Simulation summary

| crystal | symmetry | case | lab value | functional | remark | result |
|---|---|---|---|---|---|---|
| Bi3NpRb3S8 | R-3m | - | - | r²SCAN+rVV10 | - | in-plane electron effective mass m*_ab 9.1 mₑ |
| H2KNaPd | I4mm | - | - | DFT-r2SCAN | - | formation energy per atom -0.28 eV per atom |
| Sc2IrCu | Fm-3m | +2.4% biaxial strain in the (110) plane | - | DFT-PBEsol | without LO-TO splitting | ω_max(Γ) 269 cm⁻¹ |
| Au3Ga2La | C2/m | - | - | DFT-r2SCAN | - | DOS at E_F with SOC 0.43 per eV per atom |
| Ba3Fe3N5 | P-1 | - | - | DFT-r2SCAN | - | mean atomic volume 16.9 Å3/atom |
| NbRu6Sc5 | Immm | - | - | r²SCAN, from the Fermi surface | - | average Drude plasma frequency 5.76 eV |
| GeIr2La4 | I-42d | - | - | DFT-r2SCAN | - | σ_abs/V for a small spherical nanoparticle in water at λ = 400–700 nm 14 μm²/μm³; σ_abs/V for a small spherical nanoparticle in water at λ = 700–1350 nm 4.4 μm²/μm³ |
| Ag3Si2 | R-3m | - | - | DFT-HSE06 | - | wavenumber of the lowest-lying optical phonon at the Brillouin zone centre (negative if imaginary) 49.80 cm⁻¹ |
| In6N3S2O | C2/m | - | - | DFT-r2SCAN | - | wavenumber of the lowest-lying optical phonon at the Brillouin zone centre (negative if imaginary) -144.9 cm⁻¹ |
| Mg3ZnO4 | Cm | Co on Mg's site, site 2a at 0.25 0 0.92 | - | r²SCAN with HSE06 band edges | - | zero-phonon line (ZPL) for electron capture at q = +1 2.36 eV; E_rel (e⁻ capture at q = +1) 0.90 eV; mean phonon energy ħω for electron capture at q = +1 74 meV; lower bound on the electron–phonon coupling strength (Huang–Rhys S) for electron capture at defect charge +1 12.2; PL band maximum ħω_max for radiative capture of a CBM electron in charge state +1 1.46 eV |
| FMn2O3 | Amm2 | - | - | r²SCAN+U | - | ρ × λ (worst axis) 278 ×10⁻¹⁶ Ω m²; spin polarization P of the electric current 100 % |
| ScSi | Pnma | - | - | DFT-r2SCAN | - | D(E) averaged from about 0.2 eV below to about 0.2 eV above E_F 0.459 states/eV per atom; G_VRH 79.45 GPa; polycrystalline Young's modulus (Hill) 191.0 GPa; ν_H 0.202; speed of sound (longitudinal, polycrystalline) 7.959 km s⁻¹; polycrystalline shear wave velocity 4.864 km s⁻¹ |
| MgS4TeZn4 | P1 | - | - | DFT-HSE06 | doubtful: it includes the strain energy of another functional's geometry | formation energy referenced to the I-4 phases of Zn5S4Te and Mg5S4Te 7.596 meV per atom |
| CuLa2O6Ru | P-1 | - | - | r²SCAN+U | - | mean atomic volume 12.5 Å3/atom |
| CsO2Pu | R-3m | - | - | DFT-r2SCAN | - | μ_0M_s 0.73 T; spin polarization ratio at the Fermi level 92 % |
| indium sulphide | C2/m | - | In2S3 (γ, P-3m1): refractive index = 3.06 (300 K, As-doped) | r²SCAN+rVV10 shifted to the HSE06 gap | - | refractive index n at 13° from [100] (λ = 589 nm) 2.52; refractive index for 589 nm light polarised parallel to the b-axis 2.76; refractive index at 589 nm at 16° to the c axis 2.89 |
| Cu2CdGeSeTe3 | Cm | - | - | DFT-r2SCAN | without LO-TO splitting | ω_max(Γ) 234 cm⁻¹ |
| Hf2NZr | Cmmm | - | - | DFT-r2SCAN | - | single-crystal elastic constant C11 237 GPa; single-crystal elastic constant C12 99.2 GPa; single-crystal elastic constant C13 70.8 GPa; single-crystal elastic constant C22 267 GPa; single-crystal elastic constant C23 57.9 GPa; single-crystal elastic constant C33 335 GPa |
| Al6Si5 | R-3c | uniaxial strain ∥ [0001]: +2%, transverse dimensions constant | - | DFT-r2SCAN | - | hole effective mass m_h* harmonically averaged over directions 0.354 mₑ; energy difference ΔE with respect to the unstrained lattice 4.175 meV per atom; uniaxial stress (tension positive) 3.416 GPa |
| wurtzite gallium(III) nitride | P63mc | hydrogen–carbon complex (H(i)–C(N)) | - | DFT-HSE06 | - | association energy for Fermi level in the middle of the gap (energy released on pairing) 1.26 eV; association energy for Fermi level at the conduction band minimum (energy released on pairing) 0.52 eV; association energy for neutral pair from neutral constituents (energy released on pairing) 3.66 eV |
| Ba3InPd | C2/m | - | - | DFT-r2SCAN | - | bulk modulus B 19 GPa |
| amorphous 48.2BaO-20.5B2O3-31.3SiO2 (mol%) | - | - | - | r²SCAN+rVV10 | a learned potential made the glass | isochoric specific heat capacity from harmonic phonons at 100 K 0.230 J/g·K; isochoric specific heat capacity from harmonic phonons at 150 K 0.306 J/g·K; isochoric specific heat capacity from harmonic phonons at 200 K 0.365 J/g·K; isochoric specific heat capacity from harmonic phonons at 250 K 0.413 J/g·K; isochoric specific heat capacity from harmonic phonons at 300 K 0.453 J/g·K; isochoric specific heat capacity from harmonic phonons at 400 K 0.514 J/g·K |
| LaPd4Sc2Zn | R-3m | - | - | DFT-r2SCAN | - | ρ × λ (worst axis) 25.5 ×10⁻¹⁶ Ω m² |
| BeHgZr | Cmcm | - | - | DFT-r2SCAN | - | Re(ε) at 633 nm 8.5; imaginary part of the dielectric constant at a wavelength of 633 nm 40 |